Computed values

| Formula | Symmetry | Method | Result |
|---|---|---|---|
| KNaGa2Te4 | I422 | PET-OMAD-S+D3(BJ) (machine-learned potential) | unit cell volume (16 atoms) 429.1 Å³ |
| IrRh3Al12 | Imm2 | DFT-PBEsol | unit cell volume (32 atoms) 485.1 Å³ |
| Ta2CuBe3 | R-3m | DFT-r2SCAN | unit cell volume (hexagonal axes) 214.7 Å³; number of formula units Z 3 |
| Ru3Co2RhAl6 | Cmmm | PET-OMat-S (machine-learned potential) | unit cell volume 311.3 Å³; number of formula units Z 2 |
| M-type LuTaO4 | C2/c | DFT-HSE06 | unit cell volume 285.1 Å³; number of formula units Z 4 |
| Ti4IrZn | P4/mmm | DFT-PBEsol | unit cell volume 91.98 Å³; number of formula units Z 1 |
| Li2SrNpBr8 | P-1 | r²SCAN+U | unit cell volume 404.8 Å³; number of atoms in the cell 12 |
| CdHfF6 | Fm-3m | PET-OMAD-S (machine-learned potential) | unit cell volume 596.0 Å³; number of formula units Z 4 |
| MoCoSi | Amm2 | DFT-PBEsol | unit cell volume 287.4 Å³; number of atoms in the cell 24 |
| SnSi11 | C222 | DFT-PBEsol | unit cell volume 384.9 Å³; number of formula units Z 2 |
| VNiAg | Imm2 | DFT-PBE | unit cell volume 82.92 Å³; number of atoms in the cell 6 |
| BaCd3Te4 | P4/mmm | DFT-PBEsol | unit cell volume (Z = 1) 250.8 Å³ |
| CuAu-ordered Ga2AsP | - | DFT (LDA) | unit cell volume 84.63 Å³; number of formula units Z 1 |
| ScNbO4 | P-4m2 | DFT-PBE | unit cell volume (Z = 1) 65.01 Å³ |
| CrB-type ScSi | Cmcm | TM | unit cell volume 142.0 Å³; number of atoms in the cell 8; volume per atom 17.74 Å³ |
| Zr5RuCu4 | P4/mmm | DFT-r2SCAN | unit cell volume 173.4 Å³; number of formula units Z 1 |